First-principles data

In5P3As2 (C2, no. 5) by DFT-r2SCAN → unit cell volume (20 atoms) 536.1 Å³
rutile IrO2 by BEEF-vdW → cell volume V 66.18 Å³, number of formula units Z 2